DFT results

crystal, space group, theory, result
Be₂InAsTe₂, Cmc2₁, r2SCAN+rVV10, volume of the conventional unit cell (24 atoms) 576.7 Å³
Sc₃Ga₂Al₄, C2/m, r2SCAN meta-GGA, volume of the conventional unit cell 322.2 Å³; number of formula units Z 2